First-principles data

Task: estimate the r2SCAN+rVV10 result for Fe1 P1 Sr1 (P4/nmm).
Answer: electron count per formula unit in the interstitial region 0.03

Task: estimate the r2SCAN+rVV10 result for Po5 Ra6 (C2/m).
Answer: electron count per formula unit in the interstitial region 0.56

Task: estimate the r²SCAN result for Ba7Cu3 (P63mc).
Answer: electron count per formula unit in the interstitial region 0.10

Q: What does r²SCAN give for Hf5 Rh3 (P4/mmm)?
A: The electron count per formula unit in the interstitial region is 0.46.

Q: What does r²SCAN give for La3Pt6Ga2 (Im-3m)?
A: The electron count per formula unit in the interstitial region is 0.07.

Q: What does r²SCAN give for Bi1 Pd2 Sc5 (I4/mcm)?
A: The electron count per formula unit in the interstitial region is 0.24.

Task: estimate the r2SCAN+rVV10 result for Ca1 Nb1 Rh1 (P4/nmm).
Answer: electron count per formula unit in the interstitial region 0.07

Q: What does r²SCAN give for Nb1 Sc14 Zr1 (Amm2)?
A: The electron count per formula unit in the interstitial region is 0.78.